crystal; symmetry; functional; E_f [eV per atom]
tetragonal sodium tetrathioantimonate; P-42₁c; r2SCAN+rVV10, corrected for spin-orbit coupling; -0.94
Sn₃IrRh₂Y₃; P-62m; r²SCAN; -0.93
GaInO₂; I4/mmm; r²SCAN; -1.53
Nb₂Ti₃B₆; Cmmm; r²SCAN; -0.94